When Ba2YFe3O8 (space group P4/mmm, No. 123) is calculated with r2SCAN+U, the pressure coefficient of the band gap dE_g/dP is -40.4 meV/GPa, the calculated V(dE_g/dV) is 5.63 eV, the calculated logarithmic volume derivative of the minimum direct bandgap is 4.45 eV, the logarithmic derivative of the magnetic moment with respect to volume is 0.12 and the bulk modulus −V(∂P/∂V) is 139 GPa.